Calculated properties

compound, symmetry, functional, result
SnLi2GeS4, "Cm, monoclinic", "r2SCAN, averaged at 300 K, over all directions", mean hole mass 0.67 mₑ
chalcopyrite BeGeP2, -, "a calculation of effective masses (r2SCAN on HSE06's structure, without spin-orbit coupling)", "mean hole mass 0.37 mₑ; hole mass in the lightest direction 0.36 mₑ; hole mass in the heaviest direction 0.39 mₑ; density-of-states mass of the holes 1.02 mₑ; holes' distance to the next band at their edge 0.00 eV; holes' least distance to the next band, among the states near their edge 0.00 eV"